According to r2SCAN+rVV10, RbKZn2As2 (P-3m1) has an electron effective mass m_n* (density of states) of 0.11 m_0, a N_C (300 K) of 9.4e+17 per cm³, an energy offset of the second conduction band from the first of 0.52 eV, an effective mass (holes) of 0.40 m_0, a density-of-states mass m_d* for holes of 1.1 m_0 and an effective valence band density of states (300 K) of 3e+19 per cm³.